Calculated properties

formula, symmetry, system, method, remark, (0/2-) CTL above the VBM [eV], (0/2-) CTL below the CBM [eV]
titanium tin oxide TiSnO₄, #109, O self-interstitial (Oᵢ), HSE06, further charges may be stable, 2.45, 0.98